According to r²SCAN+rVV10, Li2C2O2N8·4H2O (P-1) has an elastic constant C11 of 40.5 GPa, an elastic constant C12 of 23.9 GPa, an elastic constant C13 of 22.1 GPa, an elastic constant C22 of 43.0 GPa, an elastic constant C23 of 28.2 GPa and an elastic constant C33 of 76.3 GPa.
According to r²SCAN+rVV10, ZnBeTe2 (Pmn2_1) has an elastic constant C11 of 100 GPa, an elastic constant C12 of 38.5 GPa, an elastic constant C13 of 24.3 GPa, an elastic constant C22 of 105 GPa, an elastic constant C23 of 26.4 GPa and an elastic constant C33 of 119 GPa.
At the r²SCAN level, Pt13In9 (C2/m) shows an elastic constant C46 of 7.2 GPa.
At the r²SCAN level, Na3As (Fm-3m) shows an elastic constant C11 of 34.3 GPa, an elastic constant C12 of 24.1 GPa and an elastic constant C44 of 31.1 GPa.
At the r²SCAN level, Zn12In (I4/mmm) (remark: elastically unstable) shows an elastic constant C11 of 74.9 GPa, an elastic constant C12 of 84.6 GPa, an elastic constant C13 of 70.6 GPa, an elastic constant C33 of 77.4 GPa, an elastic constant C44 of 28.3 GPa and an elastic constant C66 of 11.5 GPa.
According to r²SCAN+rVV10, Y4IrTe3 (Cmmm) has an elastic constant C44 of 24.7 GPa, an elastic constant C55 of 57.8 GPa and an elastic constant C66 of 26.0 GPa.
According to r²SCAN, Cs2NaCo(CN)6 (P2_1/c) has an elastic constant C11 of 27.7 GPa, an elastic constant C12 of 20.5 GPa, an elastic constant C13 of 14.9 GPa, an elastic constant C22 of 30.7 GPa, an elastic constant C23 of 13.1 GPa and an elastic constant C33 of 41.5 GPa.
At the r²SCAN level, Sc3Mg4Al (Immm) shows an elastic constant C44 of 14.2 GPa, an elastic constant C55 of 53.5 GPa and an elastic constant C66 of 61.2 GPa.
At the r²SCAN level, K2U3O8(IO3)4 (P-1) shows an elastic constant C45 of -0.7 GPa, an elastic constant C46 of 0.9 GPa and an elastic constant C56 of -4.8 GPa.
According to r²SCAN, Co5B16 (Pmma) has an elastic constant C11 of 579 GPa, an elastic constant C12 of 139 GPa, an elastic constant C13 of 130 GPa, an elastic constant C22 of 495 GPa, an elastic constant C23 of 187 GPa and an elastic constant C33 of 487 GPa.
According to r²SCAN, Co3Ni2Pt2 (C2/m) has an elastic constant C46 of 4.6 GPa.
According to r²SCAN, Ti4Ru3Ir (Pmmm) has an elastic constant C11 of 377 GPa, an elastic constant C12 of 154 GPa, an elastic constant C13 of 150 GPa, an elastic constant C22 of 380 GPa, an elastic constant C23 of 184 GPa and an elastic constant C33 of 381 GPa.
According to r²SCAN+rVV10, La6Sn2ON (Fm-3m) has an elastic constant C11 of 144 GPa, an elastic constant C12 of 43.6 GPa and an elastic constant C44 of 37.8 GPa.
According to r²SCAN+U, Ba2CoIr3O12 (C2/m) has an elastic constant C44 of 73.2 GPa and an elastic constant C66 of 55.7 GPa.
At the r²SCAN level, AuRu(SO4)2 (P-1) shows an elastic constant C44 of 15.4 GPa, an elastic constant C55 of 44.1 GPa, an elastic constant C66 of 52.2 GPa, an elastic constant C14 of -21.0 GPa, an elastic constant C15 of 28.9 GPa and an elastic constant C16 of -26.2 GPa.
At the r²SCAN level, La2Zr3Si4 (P2_1/c) shows an elastic constant C46 of -0.7 GPa.
According to r²SCAN, Tl-2212 (Tl2Ba2CaCu2O8) has an elastic constant C11 of 168 GPa, an elastic constant C12 of 104 GPa, an elastic constant C13 of 49.0 GPa, an elastic constant C33 of 113 GPa, an elastic constant C44 of 25.2 GPa and an elastic constant C66 of 75.1 GPa.
At the r²SCAN level, YCoGe3 (Cmmm) shows an elastic constant C44 of 56.5 GPa, an elastic constant C55 of 55.7 GPa and an elastic constant C66 of 64.4 GPa.
At the r²SCAN level, V2RhIr5 (Amm2) shows an elastic constant C11 of 664 GPa, an elastic constant C12 of 185 GPa, an elastic constant C13 of 186 GPa, an elastic constant C22 of 623 GPa, an elastic constant C23 of 198 GPa and an elastic constant C33 of 618 GPa.
According to r²SCAN, Ti6Pd5Au (Immm) has an elastic constant C11 of 201 GPa, an elastic constant C12 of 131 GPa, an elastic constant C13 of 144 GPa, an elastic constant C22 of 256 GPa, an elastic constant C23 of 132 GPa and an elastic constant C33 of 201 GPa.
At the r²SCAN level, Mg2PdAu6 (C2/m) shows an elastic constant C44 of 52.7 GPa, an elastic constant C55 of 32.9 GPa, an elastic constant C66 of 46.3 GPa, an elastic constant C15 of -2.0 GPa, an elastic constant C25 of 6.1 GPa and an elastic constant C35 of 1.1 GPa.
At the r²SCAN+rVV10 level, LaPSe4 (P2_1/m) shows an elastic constant C11 of 51.0 GPa, an elastic constant C12 of 18.9 GPa, an elastic constant C13 of 18.1 GPa, an elastic constant C22 of 62.5 GPa, an elastic constant C23 of 9.6 GPa and an elastic constant C33 of 20.8 GPa.
According to r²SCAN+U, MgCo2Mn2O8 (Imm2) has an elastic constant C11 of 262 GPa, an elastic constant C12 of 88.5 GPa, an elastic constant C13 of 127 GPa, an elastic constant C22 of 288 GPa, an elastic constant C23 of 117 GPa and an elastic constant C33 of 226 GPa.
According to r²SCAN, Sr2Pt3AuGa4 (P-4m2) has an elastic constant C11 of 137 GPa, an elastic constant C12 of 64.1 GPa, an elastic constant C13 of 93.2 GPa, an elastic constant C33 of 129 GPa, an elastic constant C44 of 29.9 GPa and an elastic constant C66 of 9.3 GPa.
At the r²SCAN level, AgP2O6 (Cmcm) shows an elastic constant C11 of 178 GPa, an elastic constant C12 of 90.0 GPa, an elastic constant C13 of 17.4 GPa, an elastic constant C22 of 128 GPa, an elastic constant C23 of 35.8 GPa and an elastic constant C33 of 206 GPa.